At the N12 level, tetragonal ZrNbZn in I4mm shows a cell volume (Z = 2) of 107.6 Å³.

According to DFT-r2SCAN, 33R-silicon carbide in R3m has a cell volume (hexagonal axes) of 681.4 Å³, a number of atoms in the cell of 66 and a volume per atom of 10.32 Å³.

According to DFT-r2SCAN, Ti2CGe MAX phase in P63/mmc has a cell volume (Z = 2) of 106.3 Å³ and a volume per atom of 13.29 Å³.

At the DFT-PBEsol level, monoclinic Ag₅NiSn₂ in Pm shows a cell volume of 274.5 Å³ and a number of formula units Z of 2.

At the DFT (LDA) level, Si5Ge3 in P-43m shows a cell volume of 166.8 Å³, a number of formula units Z of 1 and a volume per atom of 20.84 Å³.

According to DFT (LDA), tetragonal Pd₄Au₃Al in I4/mmm has a cell volume of 239.0 Å³ and a number of atoms in the cell of 16.

At the DFT-HSE06 level, rhombohedral Cs₃WO₃F₃ in R3 shows a cell volume (hexagonal axes, 30 atoms) of 662.2 Å³.

At the DFT-PBEsol level, NbSiC2 in P3m1 shows a cell volume (Z = 4) of 193.2 Å³ and a volume per atom of 12.08 Å³.

At the DFT-PBE level, orthorhombic CeRe₄P₂ in Cmmm shows a cell volume (14 atoms) of 226.7 Å³.

At the r2SCAN+D3(BJ) level, tetragonal Pt₂AgCu₃ in P4/mmm shows a cell volume of 80.76 Å³ and a number of atoms in the cell of 6.

At the DFT-r2SCAN level, β-brass (CuZn) shows a cell volume of 25.11 Å³, a number of formula units Z of 1 and a volume per atom of 12.55 Å³.

At the DFT-r2SCAN level, AgInTe2 in R3m shows a cell volume (hexagonal axes, Z = 3) of 410.9 Å³.